Simulation summary

Crystal  Space group  System  Theory  Result
beta-brass (ZnCu)  Pm3̄m  -  DFT-r2SCAN  ε_2^inter(0.5 eV) 0.13; ε_2^inter(0.75 eV) 0.05; ε_2^inter(1 eV) 0.03; ε_2^inter(1.25 eV) 0.02; ε_2^inter(1.5 eV) 0.02; ε_2^inter(2 eV) 0.02
MgHf2N3  Immm  (001) surface  DFT-r2SCAN  surface energy 1.5 J m⁻²
Zn₄IrMn  Cmcm  -  DFT-r2SCAN  net magnetization 0.0 μ_B/atom
InBa₃Se₄Br  I4/mcm  N(Se), defect formation energy minimized over growth conditions  r2SCAN+rVV10 with HSE06 band edges  E_f(q = +3, E_F = E_VBM) 1.60 eV; E_f(q = +2, E_F = E_VBM) 1.92 eV; E_f(q = +1, E_F = E_VBM) 2.47 eV; E_f(q = 0, E_F = E_VBM) 3.57 eV; E_f(q = -1, E_F = E_VBM) 4.80 eV
hexagonal K₃Sb(101̄1) on top of 3R-CuCrO₂(11̄02)  -  -  r2SCAN+rVV10  work of interfacial separation 0.73 J m⁻²; shortest film–substrate distance 2.58 Å; interfacial dipole shift -2.18 eV
AuCu₂Pd₅  Immm  -  DFT-r2SCAN  DOS at the Fermi level 0.89 per eV per atom
Bi₂Au₃Pd₂  P1̄  -  DFT-r2SCAN  stiffness coefficient c45 0.8 GPa; stiffness coefficient c46 0.8 GPa; stiffness coefficient c56 13.5 GPa
MgAgF₆  P1̄  -  DFT-r2SCAN  effective mass of electrons at an angle of 14° to [101̄] 6.8 m_e; effective mass of electrons at an angle of 6° to [011] 13 m_e